{"formula": "Br₄Cs₃Tl", "sg": "P2/c", "xc": "HSE06", "calculated lowest direct bandgap [eV]": 4.75, "calculated fundamental gap including spin–orbit effects [eV]": 4.44, "calculated lowest direct bandgap including spin-orbit interaction [eV]": 4.44}
{"formula": "Sr2CrUO6", "sg": "P21/c", "xc": "r2SCAN+U", "effective mass of electrons along the ab-plane normal [m₀]": 0.73, "effective electron mass in the a direction [m₀]": 37, "effective mass of electrons along the crystallographic b axis [m₀]": 39}
{"formula": "cubic AsGa", "case": "Sr(Ga)", "xc": "DD-RSH-CAM", "300 K emission peak width (FWHM) for capture of a CBM electron by the 0 charge state [eV]": 0.35}
{"formula": "Ca₄GaNbO₈ (101̄) surface", "sg": "P2₁/c", "case": "terminated by Ca over O, from the bulk band edges", "xc": "HSE06", "surface EA [eV]": 0.8}
{"formula": "ClEuO₂Sb", "sg": "Cmcm", "xc": "r2SCAN", "modulus of the Eu atomic spin moment with SO coupling [Bohr magnetons]": 6.73, "total spin magnetic moment with spin-orbit coupling [μB per formula unit]": 6.98}
{"formula": "4H-S₂Sn", "case": "Sc(Sn), substituted fraction x = 1/8", "xc": "r2SCAN+rVV10", "energy of substitution [eV]": -2.5}
{"formula": "K2Cu5(OH)4Cl8·2H2O", "sg": "Pc", "xc": "r2SCAN", "enthalpy of formation [eV/atom]": -1.1}
{"formula": "SrAg2InSn", "sg": "Imm2", "xc": "r2SCAN", "400–700 nm absorption cross section per volume of a sphere in water in the small-particle limit [μm²/μm³]": 16, "700–1350 nm absorption cross section per volume of a sphere in water in the small-particle limit [μm²/μm³]": 6.9}